Computed values

r²SCAN gives Cu<sub>3</sub>Ni<sub>3</sub>Ru<sub>3</sub>NbTa<sub>2</sub> [P-1] a crystallographic density D<sub>x</sub> of 11.80 g/cm^3, a mean nearest-neighbour distance of 2.575 Å, a unit-cell edge length a of 5.158 Å, a unit-cell edge length b of 5.303 Å, a c lattice constant of 6.511 Å and an average distance from Nb to its 12 nearest neighbors of 2.659 Å. r²SCAN gives ScBi<sub>2</sub>O<sub>6</sub> [P321] a crystallographic density D<sub>x</sub> of 7.68 g/cm^3, a decomposition energy (negative if stable) of 81 meV/atom, a crystal binding energy relative to isolated atoms of 4.57 eV/atom and a DOS at E<sub>F</sub> of 0.22 per eV per atom. r²SCAN predicts that PdRh<sub>4</sub>La<sub>2</sub>As<sub>3</sub> [P-4m2] has a crystallographic density D<sub>x</sub> of 9.13 g/cm^3. r2SCAN+rVV10 predicts that Cu<sub>4</sub>BaS<sub>4</sub> [I4/m] has a crystallographic density D<sub>x</sub> of 5.16 g/cm^3, a decomposition energy (negative if stable) of 15 meV/atom, a crystal binding energy relative to isolated atoms of 4.22 eV/atom and a DOS at E<sub>F</sub> of 0.52 per eV per atom. r²SCAN predicts that Ga<sub>2</sub>InRuMg<sub>2</sub> [C2/m] has a crystallographic density D<sub>x</sub> of 6.226 g/cm^3, a mean nearest-neighbour distance of 2.729 Å, a unit-cell edge length a of 8.932 Å, a unit-cell edge length b of 5.218 Å, a c lattice constant of 5.412 Å and a lattice parameter β (conventional cell) of 121.3 °. r2SCAN+rVV10 gives AlIn<sub>5</sub>I<sub>8</sub> [F-43m] a crystallographic density D<sub>x</sub> of 4.17 g/cm^3, a decomposition energy (negative if stable) of 89 meV/atom and a crystal binding energy relative to isolated atoms of 2.55 eV/atom. HSE06 gives Mg<sub>5</sub>HgS<sub>4</sub>Te<sub>2</sub> [R3] a crystallographic density D<sub>x</sub> of 3.687 g/cm^3, a mean nearest-neighbour distance of 2.514 Å, a unit-cell edge length a of 7.325 Å, a c lattice constant of 20.52 Å and an average distance from the Mg site to its 4 nearest neighbors of 2.581 Å. r²SCAN predicts that Sc3SbSe2 [C2/c] has a crystallographic density D<sub>x</sub> of 5.20 g/cm^3, a decomposition energy (negative if stable) of 43 meV/atom, a crystal binding energy relative to isolated atoms of 4.84 eV/atom and a DOS at E<sub>F</sub> of 0.52 per eV per atom. r²SCAN gives Fe4Co8Ga3Ge [Pm-3m] a crystallographic density D<sub>x</sub> of 8.87 g/cm^3, a decomposition energy (negative if stable) of -2 meV/atom, a crystal binding energy relative to isolated atoms of 4.56 eV/atom and a DOS at E<sub>F</sub> of 0.24 per eV per atom. r²SCAN gives MoSc<sub>2</sub>N [R-3m] a crystallographic density D<sub>x</sub> of 5.47 g/cm^3, a decomposition energy (negative if stable) of 280 meV/atom, a crystal binding energy relative to isolated atoms of 5.44 eV/atom and a DOS at E<sub>F</sub> of 0.78 per eV per atom. r²SCAN predicts that barium zirconium borate (BaZr(BO<sub>3</sub>)<sub>2</sub>) [R-3c] has a crystallographic density D<sub>x</sub> of 4.37 g/cm^3, a decomposition energy (negative if stable) of -24 meV/atom and a crystal binding energy relative to isolated atoms of 6.89 eV/atom. Experimentally, MgSe (cubic) has a density of 4.2 g/cm³. HSE06+D3 predicts that magnesium selenide (MgSe) [P4/nmm] has a crystallographic density D<sub>x</sub> of 3.634 g/cm^3, a mean nearest-neighbour distance of 2.597 Å, a unit-cell edge length a of 4.587 Å and an average distance from the Se site to its 4 nearest neighbors of 2.597 Å.